When Al₉Mg₂Y (R-3m, No. 166) is calculated with DFT-r2SCAN, the energy above hull (E_hull) is 42 meV/atom, the cohesion energy is 3.44 eV/atom, the electronic DOS g(EF) is 0.44 per eV per atom, the band value of the electronic specific heat coefficient is 12.4 mJ/(mol K²) and the density is 2.83 g/cm^3.

When Cl₃GaLi (Pnma, No. 62) is calculated with DFT-r2SCAN, the CV,m at 50 K is 40.5 J/(mol K), the CV,m at 100 K is 78.5 J/(mol K), the CV,m at 200 K is 107.5 J/(mol K), the CV,m at 298 K is 116.0 J/(mol K), the CV,m at 600 K is 122.5 J/(mol K) and the CV,m at 1000 K is 124.0 J/(mol K).